Simulation summary

crystal, symmetry, case, method, result
orthorhombic In2La, "Imma, No. 74", (103) facet, DFT (r2SCAN), vacuum work function 3.72 eV
monoclinic Ag2Ba3Zn4, "C2/m, No. 12", -, DFT (r2SCAN), electron occupation of the 5p subshell per barium atom 6.0; normalized first moment of the occupied Ba 5p projected density of states about E_F -14.06 eV; electron occupation of the 4d subshell per silver atom 9.9; normalized first moment of the occupied Ag 4d projected density of states about E_F -5.03 eV; electron occupation of the 3d subshell per zinc atom 10; normalized first moment of the occupied Zn 3d projected density of states about E_F -7.45 eV
Cu2CdGeTe4(001) on top of ZnGa2O4(100), -, -, r2SCAN+rVV10, minimum atom–atom distance between film and substrate 1.89 Å; interface dipole -1.07 eV
tetragonal AgCuGeHgS4, "I-4, No. 82", "(103) facet, outermost layer S, subsurface Ge, from the bulk band edges", DFT (r2SCAN), conduction band minimum below the vacuum level 5.18 eV